Calculated properties

1. tetragonal La₅RuTe₄ (0 0 1) (No. 87), 9.6-Å-thick slab: PET-OMAD-S (machine-learned potential) surface energy σ 0.39 J/m2
2. rhombohedral Ra₃Lu₄O₉ (011̄5) (No. 166): r2SCAN surface energy σ 1.17 J/m2
3. LaEuN3 (Cmcm), (100) surface: r2SCAN surface energy σ 0.66 J/m2
4. rhombohedral Ca₂Au₁₀Bi₃ (011̄5) (No. 160): r²SCAN+rVV10 surface energy σ 0.96 J/m2
5. Nb5B6 (Cmmm), (151) surface: r2SCAN surface energy σ 3.08 J/m2
6. chalcopyrite CdSiSb₂ (1 0 0): r²SCAN+rVV10 surface energy σ 0.67 J/m2
7. trigonal V₃Cr₂Ga (112̄0) (No. 164), spin-restricted: PBEsol surface energy σ 2.77 J/m2
8. tetragonal ordered Zr₀.₂₅Ti₀.₇₅N (1 0 0) (No. 139), 6.5-Å-thick slab: HSE06 (remark: doubtful: it includes the strain energy of another functional's geometry) surface energy σ 1.32 J/m2
9. tetragonal Zr₅In₇Ga₅Sn₃ (1 2 3) (No. 87): r2SCAN surface energy σ 0.81 J/m2
10. orthorhombic HgGa₄As₄Se (1 1 0) (No. 44): r²SCAN+rVV10 surface energy σ 0.89 J/m2
11. B1 PbS (1 1 0), 10.4-Å-thick slab: LDA (remark: doubtful: it includes the strain energy of another functional's geometry) surface energy σ 0.64 J/m2
12. rhombohedral Nb₁₃Pd₃ (101̄1) (No. 166): r2SCAN surface energy σ 2.42 J/m2